Simulation summary

crystal, space group, method, result
Ca2 In6 Sn1, P-3m1, r2SCAN meta-GGA, electric field gradient V_zz at Ca 0.28 ×10²¹ V/m²; quadrupole asymmetry parameter for calcium 0.00; abs(C_Q) for Ca 0.276 MHz; max. NQR freq. (Ca) 0.059 MHz; electric field gradient V_zz at In 6.26 ×10²¹ V/m²; quadrupole asymmetry parameter for indium 0.65
Mn3 Si1 W2, P6_3/mmc, r2SCAN meta-GGA, electric field gradient V_zz at W -8.59 ×10²¹ V/m²; quadrupole asymmetry parameter for tungsten 0.00; electric field gradient V_zz at Mn -2.62 ×10²¹ V/m²; quadrupole asymmetry parameter for manganese 0.20; abs(C_Q) for Mn 20.9 MHz; max. NQR freq. (Mn) 6.22 MHz
LuSb2O4I, P4/mmm, r2SCAN meta-GGA, electric field gradient V_zz at I 20.8 ×10²¹ V/m²; quadrupole asymmetry parameter for iodine 0.00; abs(C_Q) for I 345 MHz; max. NQR freq. (I) 104 MHz
Ca1 Pt2 Si1, Pnma, r2SCAN meta-GGA, electric field gradient V_zz at Ca -1.41 ×10²¹ V/m²; quadrupole asymmetry parameter for calcium 0.85; abs(C_Q) for Ca 1.39 MHz; max. NQR freq. (Ca) 0.276 MHz; electric field gradient V_zz at Si 1.96 ×10²¹ V/m²
Ir1 N1 Sr2, I-42d, r²SCAN+rVV10, electric field gradient V_zz at Sr -12.1 ×10²¹ V/m²; quadrupole asymmetry parameter for strontium 0.13; abs(C_Q) for Sr 89.5 MHz; max. NQR freq. (Sr) 14.9 MHz; electric field gradient V_zz at N -4.16 ×10²¹ V/m²; quadrupole asymmetry parameter for nitrogen 0.00
O1 Se1 Sr2, P4/nmm, r²SCAN+rVV10, electric field gradient V_zz at O -0.91 ×10²¹ V/m²; quadrupole asymmetry parameter for oxygen 0.00; abs(C_Q) for O 0.564 MHz; max. NQR freq. (O) 0.169 MHz; electric field gradient V_zz at Se -2.70 ×10²¹ V/m²; quadrupole asymmetry parameter for selenium 0.00
GeBr4 (germanium tetrabromide), P2_1/c, r²SCAN+rVV10, electric field gradient V_zz at Ge -0.195 ×10²¹ V/m²; quadrupole asymmetry parameter for germanium 0.66; abs(C_Q) for Ge 0.923 MHz; max. NQR freq. (Ge) 0.148 MHz
Cu1 Ni9 Zn2, P4/mmm, r2SCAN meta-GGA, electric field gradient V_zz at Cu -0.10 ×10²¹ V/m²; quadrupole asymmetry parameter for copper 0.00; abs(C_Q) for Cu 0.523 MHz; max. NQR freq. (Cu) 0.262 MHz; electric field gradient V_zz at Zn -0.06 ×10²¹ V/m²; quadrupole asymmetry parameter for zinc 0.00
Ga4 Ru5 W1, P4/mmm, r2SCAN meta-GGA, electric field gradient V_zz at W 14.9 ×10²¹ V/m²; quadrupole asymmetry parameter for tungsten 0.00
La2RuIr3Ge4, P-4m2, r2SCAN meta-GGA, electric field gradient V_zz at La 2.24 ×10²¹ V/m²; quadrupole asymmetry parameter for lanthanum 0.50; abs(C_Q) for La 11.2 MHz; max. NQR freq. (La) 2.33 MHz; quadrupole asymmetry parameter for ruthenium 0.00
Ca2 Pd1 Sn3, Cm, r2SCAN meta-GGA, electric field gradient V_zz at Pd -2.04 ×10²¹ V/m²; quadrupole asymmetry parameter for palladium 0.29; abs(C_Q) for Pd 32.5 MHz; max. NQR freq. (Pd) 9.61 MHz
Hf1 K2 Se6 Y2, C2/m, r²SCAN+rVV10, electric field gradient V_zz at Hf -2.11 ×10²¹ V/m²; quadrupole asymmetry parameter for hafnium 0.99; abs(C_Q) for Hf 172 MHz; max. NQR freq. (Hf) 33.0 MHz
As2 C2 Hf1 Nb3, P3m1, r2SCAN meta-GGA, electric field gradient V_zz at Hf 4.50 ×10²¹ V/m²; quadrupole asymmetry parameter for hafnium 0.00; abs(C_Q) for Hf 367 MHz; max. NQR freq. (Hf) 78.6 MHz
Ga2 In1 Sn1, Pmmn, r2SCAN meta-GGA, electric field gradient V_zz at In -7.11 ×10²¹ V/m²; quadrupole asymmetry parameter for indium 0.43; abs(C_Q) for In 133 MHz; max. NQR freq. (In) 21.8 MHz; electric field gradient V_zz at Sn 9.16 ×10²¹ V/m²; quadrupole asymmetry parameter for tin 0.40
Co3 F4 O2, P2_1/c, r²SCAN+U, electric field gradient V_zz at O -4.95 ×10²¹ V/m²; quadrupole asymmetry parameter for oxygen 0.42; abs(C_Q) for O 3.06 MHz; max. NQR freq. (O) 0.890 MHz
Pt1 Si3 Sr2, P6/mmm, r2SCAN meta-GGA, electric field gradient V_zz at Si -1.95 ×10²¹ V/m²
Y3Mg2Au4, Amm2, r2SCAN meta-GGA, electric field gradient V_zz at Mg 0.33 ×10²¹ V/m²; quadrupole asymmetry parameter for magnesium 0.61; abs(C_Q) for Mg 1.57 MHz; max. NQR freq. (Mg) 0.443 MHz
Ba5 Cu2 Ga1, I4/mcm, r2SCAN meta-GGA, electric field gradient V_zz at Cu 2.19 ×10²¹ V/m²; quadrupole asymmetry parameter for copper 0.80; abs(C_Q) for Cu 11.6 MHz; max. NQR freq. (Cu) 6.40 MHz
Ga8SbAs7, F-43m, r2SCAN meta-GGA, electric field gradient V_zz at Sb 0.00 ×10²¹ V/m²
melilite-type Sr2MnGe2O7, -, r²SCAN+U, electric field gradient V_zz at Sr -6.97 ×10²¹ V/m²; quadrupole asymmetry parameter for strontium 0.35; abs(C_Q) for Sr 51.4 MHz; max. NQR freq. (Sr) 8.48 MHz; electric field gradient V_zz at Mn 1.81 ×10²¹ V/m²; quadrupole asymmetry parameter for manganese 0.00
Al2 Fe1 Ru1, P4/mmm, r2SCAN meta-GGA, electric field gradient V_zz at Al -0.88 ×10²¹ V/m²; quadrupole asymmetry parameter for aluminum 0.65; abs(C_Q) for Al 3.12 MHz; max. NQR freq. (Al) 0.873 MHz
As1 Co1 Cr1, P-62m, r2SCAN meta-GGA, electric field gradient V_zz at Cr -1.27 ×10²¹ V/m²; quadrupole asymmetry parameter for chromium 0.47; abs(C_Q) for Cr 4.60 MHz; max. NQR freq. (Cr) 2.38 MHz; electric field gradient V_zz at Co -1.61 ×10²¹ V/m²; quadrupole asymmetry parameter for cobalt 0.46
C30H24Cl2N8O2, P-1, r²SCAN+rVV10, electric field gradient V_zz at O 19.6 ×10²¹ V/m²; quadrupole asymmetry parameter for oxygen 0.23; abs(C_Q) for O 12.2 MHz; max. NQR freq. (O) 3.61 MHz; electric field gradient V_zz at Cl 34.7 ×10²¹ V/m²; quadrupole asymmetry parameter for chlorine 0.11
Ir1 Ni1 Yb1, Imma, r2SCAN meta-GGA, electric field gradient V_zz at Ni -1.40 ×10²¹ V/m²; quadrupole asymmetry parameter for nickel 0.49; abs(C_Q) for Ni 5.49 MHz; max. NQR freq. (Ni) 2.85 MHz
Li2MgBr4, Cmmm, r2SCAN meta-GGA, electric field gradient V_zz at Li 0.00 ×10²¹ V/m²; electric field gradient V_zz at Mg 0.126 ×10²¹ V/m²; quadrupole asymmetry parameter for magnesium 0.16; abs(C_Q) for Mg 0.607 MHz; max. NQR freq. (Mg) 0.181 MHz
Cu1 Hf1 In1 Se3, P2_1/m, r2SCAN meta-GGA, electric field gradient V_zz at Cu 1.67 ×10²¹ V/m²; quadrupole asymmetry parameter for copper 0.09; abs(C_Q) for Cu 8.89 MHz; max. NQR freq. (Cu) 4.45 MHz; electric field gradient V_zz at In 2.10 ×10²¹ V/m²; quadrupole asymmetry parameter for indium 0.44
P2 Se1 Y3, Immm, r2SCAN meta-GGA, electric field gradient V_zz at P 0.60 ×10²¹ V/m²; quadrupole asymmetry parameter for phosphorus 0.50; electric field gradient V_zz at Se -2.44 ×10²¹ V/m²; quadrupole asymmetry parameter for selenium 0.05
C6H3ClN3S2Se2, P2_12_12_1, r²SCAN+rVV10, electric field gradient V_zz at Cl 35.2 ×10²¹ V/m²; quadrupole asymmetry parameter for chlorine 0.10; abs(C_Q) for Cl 69.6 MHz; max. NQR freq. (Cl) 34.8 MHz
CaPb2SnCl8, P2/m, r²SCAN+rVV10, electric field gradient V_zz at Ca 1.00 ×10²¹ V/m²; quadrupole asymmetry parameter for calcium 0.61; abs(C_Q) for Ca 0.990 MHz; max. NQR freq. (Ca) 0.204 MHz; electric field gradient V_zz at Pb 4.94 ×10²¹ V/m²; quadrupole asymmetry parameter for lead 0.99
Ga1 Ti3, Pmmn, r2SCAN meta-GGA, electric field gradient V_zz at Ga 1.95 ×10²¹ V/m²; quadrupole asymmetry parameter for gallium 0.36; abs(C_Q) for Ga 8.08 MHz; max. NQR freq. (Ga) 4.13 MHz
K2Mn(SeO4)2·2H2O, P-1, r²SCAN+U, electric field gradient V_zz at K 1.31 ×10²¹ V/m²; quadrupole asymmetry parameter for potassium 0.51; abs(C_Q) for K 1.91 MHz; max. NQR freq. (K) 0.995 MHz; electric field gradient V_zz at Mn 1.92 ×10²¹ V/m²; quadrupole asymmetry parameter for manganese 0.62
LaPu2F11, Ibam, r²SCAN+U, electric field gradient V_zz at La 9.42 ×10²¹ V/m²; quadrupole asymmetry parameter for lanthanum 0.33; abs(C_Q) for La 46.9 MHz; max. NQR freq. (La) 9.94 MHz